Formula; Symmetry; System; Theory; Result
Ti2Ge3Si; Pmma; (100) surface, ending in Ti2Ge3Si over Ti2Ge3Si; r2SCAN; WF 4.44 eV
Ag₄ZnS₃; P2₁; -; r²SCAN+rVV10; "mass density 6.60 g/cm3; energy relative to competing phases 30 meV per atom; cohesive energy 3.24 eV per atom"
ordered Cd₀.₂₅Zn₀.₇₅S; P4̄3m; valence-band holes; HSE06+SOC; "(S²σ/τ)_max at T = 300 K 17 ×10¹⁰ W/(m K² s); (S²σ/τ)_max at T = 600 K 49 ×10¹⁰ W/(m K² s); (S²σ/τ)_max at T = 900 K 87 ×10¹⁰ W/(m K² s)"
L-antimony(III) oxyfluoride; -; electron self-trapping; r²SCAN+rVV10; "trapping energy 0.73 eV; energy level below the conduction band minimum 2.92 eV; structural distortion energy ΔE_dist 2.19 eV; migration barrier 0.48 eV"
ZnGeP; C2/m; -; HSE06; "calculated minimum vertical gap between the valence and conduction bands 0.75 eV; calculated SOC-corrected band gap 0.45 eV; calculated spin-orbit-corrected direct band-gap energy 0.75 eV"
Ce2Pt9Al16; Immm; -; r2SCAN; "5d orbital population per Ce atom (occupied states) 2.2; occupied Ce 5d band center relative to the Fermi level -2.66 eV; 4f orbital population per Ce atom (occupied states) 1.1; occupied Ce 4f band center relative to the Fermi level -0.40 eV; 5d orbital population per Pt atom (occupied states) 9.0; occupied Pt 5d band center relative to the Fermi level -4.44 eV"
TaSnSe₂; P6̄m2; (112̄0) facet, 10.2 Å thin film; HSE06; WF 4.18 eV
Sr2Pt4Ga3As; P-4m2; -; r2SCAN; "5d orbital population per Pt atom (occupied states) 9.1; occupied Pt 5d band center relative to the Fermi level -3.54 eV; 4s orbital population per Ga atom (occupied states) 1.4; occupied Ga 4s band center relative to the Fermi level -6.78 eV; 4p orbital population per Ga atom (occupied states) 2.3; occupied Ga 4p band center relative to the Fermi level -3.40 eV"
Co₃GaAl₃; R3̄m; -; r2SCAN; magnetic moment 0.00 Bohr magnetons per atom
La₂Rh₂Pd₄B; P4/mmm; -; r2SCAN; "5d orbital population per La atom (occupied states) 2.1; occupied La 5d band center relative to the Fermi level -2.87 eV; 4f orbital population per La atom (occupied states) 0.2; occupied La 4f band center relative to the Fermi level -2.30 eV; 4d orbital population per Rh atom (occupied states) 8.3; occupied Rh 4d band center relative to the Fermi level -2.32 eV"
dysprosium chloride (DyCl₃); Cmcm; absolute temperature 600 K; r²SCAN+rVV10; "frequency at which the normalised accumulated lattice thermal conductivity for 100 nm crystallites reaches 50% 53 cm^-1; frequency at which the normalised accumulated lattice thermal conductivity for 100 nm crystallites reaches 90% 141 cm^-1"
Ti₃GeN₂; P6₃/mmc; -; r2SCAN; calculated band-gap energy 0.00 eV